According to DFT (r2SCAN), Pd$_4$Pt$_{15}$Ag (P4/mmm) has an occupation n_4d per Pd atom of 9.2, a centre of gravity of the occupied Pd 4d states with respect to the Fermi energy of -2.82 eV, an occupation n_5d per Pt atom of 8.9, a centre of gravity of the occupied Pt 5d states with respect to the Fermi energy of -3.23 eV, an occupation n_4d per Ag atom of 9.8 and a centre of gravity of the occupied Ag 4d states with respect to the Fermi energy of -4.39 eV.
According to DFT (r2SCAN), NbNi$_3$Ga$_2$ (P4/mmm) has an occupation n_4p per Ga atom of 2.5 and a centre of gravity of the occupied Ga 4p states with respect to the Fermi energy of -4.71 eV.
At the DFT (r2SCAN) level, IrCu$_2$Zn$_2$ (C2/c) shows an occupation n_5d per Ir atom of 8.6, a centre of gravity of the occupied Ir 5d states with respect to the Fermi energy of -2.51 eV, an occupation n_3d per Cu atom of 9.8, a centre of gravity of the occupied Cu 3d states with respect to the Fermi energy of -2.99 eV, an occupation n_3d per Zn atom of 10 and a centre of gravity of the occupied Zn 3d states with respect to the Fermi energy of -7.43 eV.
According to r²SCAN+rVV10, Rb2CuPS4 (Fddd) has an occupation n_4p per Rb atom of 6.0, a normalized first moment of the occupied Rb 4p projected density of states about the VBM of -11.57 eV, an occupation n_3d per Cu atom of 9.8, a normalized first moment of the occupied Cu 3d projected density of states about the VBM of -1.51 eV, an occupation n_3p per P atom of 2.8 and an occupation n_3p per S atom of 4.8.
According to r²SCAN+rVV10, TiF$_4$ (titanium tetrafluoride) (P2$_1$/c) has an occupation n_3d per Ti atom of 1.7, a normalized first moment of the occupied Ti 3d projected density of states about the VBM of -2.42 eV, an occupation n_2p per F atom of 5.5 and a normalized first moment of the occupied F 2p projected density of states about the VBM of -1.44 eV.
At the r²SCAN+rVV10 level, Ta$_2$MoTe$_2$S$_4$ (P3m1) shows an occupation n_5d per Ta atom of 3.8, an occupation n_4d per Mo atom of 5.5, a centre of gravity of the occupied Mo 4d states with respect to the Fermi energy of -2.21 eV, an occupation n_5s per Te atom of 1.8, a centre of gravity of the occupied Te 5s states with respect to the Fermi energy of -11.21 eV and an occupation n_5p per Te atom of 4.0.
At the DFT (r2SCAN) level, PdCu$_6$Zn$_2$ (Immm) shows an occupation n_4d per Pd atom of 9.5, a centre of gravity of the occupied Pd 4d states with respect to the Fermi energy of -3.17 eV, an occupation n_3d per Cu atom of 9.8, a centre of gravity of the occupied Cu 3d states with respect to the Fermi energy of -3.07 eV, an occupation n_3d per Zn atom of 10 and a centre of gravity of the occupied Zn 3d states with respect to the Fermi energy of -7.76 eV.
At the DFT (r2SCAN) level, Mn3CoRu2As3 (Amm2) shows an occupation n_4s per As atom of 1.6, a centre of gravity of the occupied As 4s states with respect to the Fermi energy of -12.85 eV, an occupation n_4p per As atom of 3.8 and a centre of gravity of the occupied As 4p states with respect to the Fermi energy of -5.22 eV.
According to r²SCAN+rVV10, Ti$_2$NbSe$_6$ (C2/m) has an occupation n_3d per Ti atom of 2.7, a centre of gravity of the occupied Ti 3d states with respect to the Fermi energy of -2.97 eV, an occupation n_4d per Nb atom of 4.0, an occupation n_4p per Se atom of 4.4 and a centre of gravity of the occupied Se 4p states with respect to the Fermi energy of -3.18 eV.
At the DFT (r2SCAN) level, Ba6NiPdAu2 (R3) shows an occupation n_5p per Ba atom of 6.0, a centre of gravity of the occupied Ba 5p states with respect to the Fermi energy of -14.22 eV, an occupation n_3d per Ni atom of 9.2, a centre of gravity of the occupied Ni 3d states with respect to the Fermi energy of -1.19 eV, an occupation n_4d per Pd atom of 9.7 and a centre of gravity of the occupied Pd 4d states with respect to the Fermi energy of -2.70 eV.
According to r²SCAN+rVV10, C16H18Au2Cl2S2 (P21/c) has an occupation n_5d per Au atom of 9.6, a normalized first moment of the occupied Au 5d projected density of states about the VBM of -2.04 eV, an occupation n_2p per C atom of 3.1, an occupation n_1s per H atom of 0.7, a normalized first moment of the occupied H 1s projected density of states about the VBM of -5.21 eV and an occupation n_3p per S atom of 4.0.
At the DFT (r2SCAN) level, CaGaSi (P-6m2) shows an occupation n_4s per Ga atom of 1.1, a centre of gravity of the occupied Ga 4s states with respect to the Fermi energy of -8.04 eV, an occupation n_4p per Ga atom of 2.7, a centre of gravity of the occupied Ga 4p states with respect to the Fermi energy of -3.65 eV, an occupation n_3p per Si atom of 3.3 and a centre of gravity of the occupied Si 3p states with respect to the Fermi energy of -3.46 eV.
At the r²SCAN+rVV10 level, K$_5$OCl (C2/c) shows an occupation n_3p per K atom of 5.9, a centre of gravity of the occupied K 3p states with respect to the Fermi energy of -15.64 eV, an occupation n_2p per O atom of 5.4, a centre of gravity of the occupied O 2p states with respect to the Fermi energy of -1.99 eV, an occupation n_3p per Cl atom of 5.8 and a centre of gravity of the occupied Cl 3p states with respect to the Fermi energy of -5.36 eV.
At the r²SCAN+rVV10 level, La$_3$YTe$_6$ (P2$_1$/c) shows an occupation n_5d per La atom of 1.8, an occupation n_4f per La atom of 0.2, a normalized first moment of the occupied La 4f projected density of states about the VBM of -1.29 eV, an occupation n_4d per Y atom of 1.9, an occupation n_5s per Te atom of 1.7 and a normalized first moment of the occupied Te 5s projected density of states about the VBM of -10.31 eV.
At the DFT (r2SCAN) level, BaAg$_2$Ta$_2$O$_7$ (I4/mmm) shows an occupation n_4d per Ag atom of 9.9, a normalized first moment of the occupied Ag 4d projected density of states about the VBM of -1.89 eV, an occupation n_5p per Ba atom of 5.9, a normalized first moment of the occupied Ba 5p projected density of states about the VBM of -10.23 eV, an occupation n_5d per Ta atom of 2.4 and a normalized first moment of the occupied Ta 5d projected density of states about the VBM of -3.92 eV.
According to DFT (r2SCAN), LaY$_2$Ag$_2$ (Cmcm) has an occupation n_5d per La atom of 2.4, a centre of gravity of the occupied La 5d states with respect to the Fermi energy of -1.48 eV, an occupation n_4f per La atom of 0.1, a centre of gravity of the occupied La 4f states with respect to the Fermi energy of -1.25 eV, an occupation n_4d per Y atom of 2.1 and a centre of gravity of the occupied Y 4d states with respect to the Fermi energy of -1.28 eV.